{"compound": "tetragonal ordered YSe0.2S0.8", "space_group": "I4/m, no. 87", "method": "r²SCAN", "mean atomic volume [Å³ per atom]": 21.6}